Simulation summary

* Ag7Al (Fm-3m): r2SCAN unit-cell volume 543.8 Å³, number of formula units Z 4
* Th2Se5 (Pbcn): r²SCAN-L cell volume (Z = 4) 693.3 Å³
* Ni4TiGe3O12 (R-3): r2SCAN cell volume (hexagonal axes, Z = 6) 1164 Å³
* YScGa2N4 (C2/m): PBEsol unit cell volume (Z = 2) 180.2 Å³